Computed values

compound & space group & system & functional & remark & result \\
\hline
orthorhombic In$_3$NiY$_2$ & Pmm2, No. 25 & - & r2SCAN meta-GGA & - & unscreened plasma energy of free electrons 4.06 eV; least unscreened plasma energy over polarisations 2.59 eV; lowest plasmon 12.74 eV; plasmonic quality −ε1/ε2 at 633 nm 0.11; sunlight absorbed by an opaque piece 44 %; daylight through a 10 nm film 30 % \\
Na3 Pu2 S6 Sc1 & No. 12 & - & r2SCAN meta-GGA & - & electron density of states mass 18 m_e; effective density of conduction states at 300 K 2e+21 per cm³; distance to the next conduction band of its spin 0.00 eV; hole density of states mass 22 m_e; effective density of valence states at 300 K 2.6e+21 per cm³; distance to the next valence band of its spin 0.00 eV \\
VGe2 on H-terminated diamond(001) & - & - & r2SCAN with HSE06 band edges & this method failed its lab check & electron barrier 4.95 eV; hole barrier 0.34 eV \\
tetragonal Hf$_3$Sc$_4$N$_8$ & I4/mmm, No. 139 & (001)-oriented surface & r2SCAN meta-GGA & - & surface energy 1.22 J/m2 \\
rhombohedral TaCr$_2$MgO$_6$ & R3, No. 146 & - & HSE06 hybrid DFT & - & largest spin moment on one atom 2.812 μB \\
rhombohedral TaNa$_3$SeS$_3$ & R3m, No. 160 & - & r2SCAN+SOC & - & valence spin splitting 0.00 meV; conduction spin splitting 4 meV; conduction spin splitting coefficient α 0.08 eV Å \\
monoclinic Sn$_2$ZnF$_6$ & C2/m, No. 12 & - & r2SCAN+rVV10 & - & energy above hull 104 meV/atom; cohesive energy 3.95 eV/atom; density 5.37 g/cm³; formation energy with spin-orbit coupling -2.391 eV/atom \\
Li2MnF6 & P-3m1 & - & r2SCAN+SOC & - & magnetic anisotropy constant 0.078 MJ/m³; magnetic anisotropy energy 0.044 meV per magnetic atom; spin magnetisation 0.39 T \\
α-gadolinium metaborate & - & at 600 K & r2SCAN meta-GGA & - & median speed (heat carriers along the best direction) 3.1 km/s; median lifetime (heat carriers along the best direction) 0.43 ps \\
monoclinic zinc metagermanate (ZnGeO$_3$) & C2/c, No. 15 & - & r2SCAN meta-GGA & - & mean phonon frequency (Zn) 171 cm-1; mean phonon frequency (Ge) 296 cm-1; mean phonon frequency (O) 473 cm-1 \\
orthorhombic Ga$_2$RuNiSc$_2$ & Pmma, No. 51 & 1 + 1 superlattice & r2SCAN meta-GGA & - & energy of formation -0.64 eV/atom \\
AlB2-type MgB2 & P6/mmm & electrons & r2SCAN+SOC & The undoped crystal's own electrons and holes change the coefficient by 10 μV/K or more up to 10²¹ per cm³ at 300 K, up to 10²¹ at 600 K and up to 10²¹ at 900 K, and the second set's often at heavier doping and lower temperature too. Those values, of which some even have their sign reversed, hang on the overlap, and on giving electrons and holes the same relaxation time. r2SCAN can close a real gap. HSE06 gives these bands no gap & Seebeck coefficient at 300 K (doping 1e+18 per cm³) 3 μV/K; Seebeck coefficient at 300 K (doping 1e+19 per cm³) 3 μV/K; Seebeck coefficient at 300 K (doping 1e+20 per cm³) 3 μV/K; Seebeck coefficient at 300 K (doping 1e+21 per cm³) 3 μV/K \\
Co$_{90}$P$_{10}$ metallic glass & - & - & r2SCAN meta-GGA & a learned potential made the glass; some cells are partly ordered & density 8.51 g/cm³ \\
tetragonal SnBa$_4$H$_{10}$ & I4/m, No. 87 & - & r2SCAN meta-GGA & - & hole mass (harmonic mean over directions) 0.601 m_e \\
cubic RuMnCrSi & F-43m, No. 216 & - & r2SCAN meta-GGA & - & reflectance (450 nm) 46 %; reflectance (550 nm) 48 %; reflectance (633 nm) 49 %; reflectance (650 nm) 48 % \\
A15 IrMo$_3$ & - & - & r2SCAN meta-GGA & - & bulk modulus 299 GPa \\